First-principles data

Task: estimate the PBEsol+DMFT result for tetragonal Co<sub>8</sub>Ga (No. 139).
Answer: long-time d-shell moment in the paramagnet (maximum over sites) 0.814 μ_B, max. instantaneous d moment 1.615 μ_B and m*/m<sub>band</sub> 2.312

Q: What does PBEsol+DMFT give for rhombohedral Fe<sub>3</sub>Sn<sub>2</sub> (No. 166) (+2% [0001] uniaxial strain)?
A: The long-time d-shell moment in the paramagnet (maximum over sites) is 1.538 μ_B, the max. instantaneous d moment is 2.193 μ_B and the m*/m<sub>band</sub> is 3.803.

Task: estimate the PBEsol+DMFT result for ruthenium replacing cobalt (site 1 of 3) in rhombohedral Co<sub>3</sub>NiAl<sub>3</sub> (No. 160) (x_Ru = 8.33%).
Answer: long-time d-shell moment in the paramagnet (maximum over sites) 0.752 μ_B and max. instantaneous d moment 1.564 μ_B

Task: estimate the PBEsol+DMFT result for Ti2C (P-3m1).
Answer: long-time d-shell moment in the paramagnet (maximum over sites) 0.109 μ_B, max. instantaneous d moment 1.561 μ_B and m*/m<sub>band</sub> 1.134

Q: What does PBEsol+DMFT give for a (110)-oriented tetragonal CoPt<sub>5</sub> surface (No. 123) (d<sub>slab</sub> = 7.7 Å)?
A: The long-time d-shell moment in the paramagnet (maximum over sites) is 1.792 μ_B and the max. instantaneous d moment is 1.989 μ_B.

Task: estimate the PBEsol+DMFT result for RhPtAgAl (F-43m) (at 10 GPa).
Answer: long-time d-shell moment in the paramagnet (maximum over sites) 0.097 μ_B, max. instantaneous d moment 1.161 μ_B and m*/m<sub>band</sub> 1.101

Task: estimate the PBEsol+DMFT result for a (11-20)-oriented trigonal CoAu<sub>2</sub>AgIn surface (No. 156) (d<sub>slab</sub> = 6.5 Å).
Answer: long-time d-shell moment in the paramagnet (maximum over sites) 1.877 μ_B and max. instantaneous d moment 1.960 μ_B

Task: estimate the PBEsol+DMFT result for trigonal Rh<sub>4</sub>NiCu (No. 156).
Answer: long-time d-shell moment in the paramagnet (maximum over sites) 0.349 μ_B, max. instantaneous d moment 1.315 μ_B and m*/m<sub>band</sub> 1.463

Task: estimate the PBEsol+DMFT result for tetragonal Mn<sub>4</sub>Pd<sub>3</sub>Ni (No. 123).
Answer: long-time d-shell moment in the paramagnet (maximum over sites) 3.991 μ_B and max. instantaneous d moment 4.070 μ_B

Task: estimate the PBEsol+DMFT result for triclinic MnFeAu<sub>4</sub>Pd<sub>3</sub> (No. 1).
Answer: long-time d-shell moment in the paramagnet (maximum over sites) 4.088 μ_B and max. instantaneous d moment 4.162 μ_B

Q: What does PBEsol+DMFT give for trigonal In<sub>3</sub>Ag<sub>2</sub>Co<sub>2</sub>Sb<sub>3</sub> (No. 156)?
A: The long-time d-shell moment in the paramagnet (maximum over sites) is 0.181 μ_B, the max. instantaneous d moment is 1.364 μ_B and the m*/m<sub>band</sub> is 1.233.

Task: estimate the PBEsol+DMFT result for a (110)-oriented tetragonal ScFeAl<sub>2</sub> surface (No. 123) (d<sub>slab</sub> = 4.1 Å).
Answer: long-time d-shell moment in the paramagnet (maximum over sites) 1.999 μ_B and max. instantaneous d moment 2.368 μ_B

Q: What does PBEsol+DMFT give for orthorhombic Hf<sub>3</sub>TiSn<sub>2</sub> (No. 42)?
A: The long-time d-shell moment in the paramagnet (maximum over sites) is 0.117 μ_B, the max. instantaneous d moment is 1.652 μ_B and the m*/m<sub>band</sub> is 1.076.

Q: What does PBEsol+DMFT give for rhombohedral CoRuAl<sub>6</sub> (No. 160)?
A: The long-time d-shell moment in the paramagnet (maximum over sites) is 0.515 μ_B, the max. instantaneous d moment is 1.540 μ_B and the m*/m<sub>band</sub> is 1.475.

Task: estimate the PBEsol+DMFT result for cubic MgV<sub>2</sub>Se<sub>4</sub> (No. 227).
Answer: long-time d-shell moment in the paramagnet (maximum over sites) 2.116 μ_B and max. instantaneous d moment 2.422 μ_B

Q: What does PBEsol+DMFT give for a (001)-oriented GdFeO3-type BiMnO<sub>3</sub> surface (d<sub>slab</sub> = 8.1 Å)?
A: The long-time d-shell moment in the paramagnet (maximum over sites) is 3.899 μ_B and the max. instantaneous d moment is 3.984 μ_B.